Computed values

At the r2SCAN level, zinc-blende CdTe in F-43m (+3% biaxial strain in the (001) plane, other dimensions held) shows a ΔE vs. the undeformed cell of 14.76 meV atom⁻¹ and an avg. in-plane stress (+ = tension) of 2.275 GPa.

According to PBEsol, GaZnYO4 in R3m (+1.6% biaxial strain in the (10-10) plane) has a ΔE vs. the undeformed cell of 3.992 meV atom⁻¹ and an avg. in-plane stress (+ = tension) of 3.649 GPa.

At the PET-OMAD-S+D3(BJ) (machine-learned potential) level, normal spinel Al2MgO4 (-3% biaxial strain in the (001) plane) shows a ΔE vs. the undeformed cell of 13.86 meV atom⁻¹ and an avg. in-plane stress (+ = tension) of -8.164 GPa.

At the PET-OMat-S (machine-learned potential) level, Ti3HfN4 in Cmmm (+0.75% shear strain between [100] and [010]) shows a ΔE vs. the undeformed cell of 0.202 meV atom⁻¹ and a shear stress of 0.894 GPa.

According to PET-OMAD-S (machine-learned potential), MgZnTe2 in P-4m2 (+1% biaxial strain in the (001) plane) has a ΔE vs. the undeformed cell of 0.850 meV atom⁻¹ and an avg. in-plane stress (+ = tension) of 0.440 GPa.

At the PBEsol level, β-cristobalite SiO2 in I-42d (+2.25% biaxial strain in the (001) plane, other dimensions held) shows a ΔE vs. the undeformed cell of 1.817 meV atom⁻¹ and an avg. in-plane stress (+ = tension) of 0.977 GPa.

According to optB86b-vdW, Be in P63/mmc (+1.6% biaxial strain in the (0001) plane) (remark: doubtful) has a ΔE vs. the undeformed cell of 3.983 meV atom⁻¹.

According to PET-OMAD-S (machine-learned potential), ReBaO3 in P63mc (-1% biaxial strain in the (0001) plane) has a ΔE vs. the undeformed cell of 1.183 meV atom⁻¹ and an avg. in-plane stress (+ = tension) of -1.288 GPa.